Calculated properties

YGa2 (#191) by DFT-PBEsol -> θD^el 370.1 K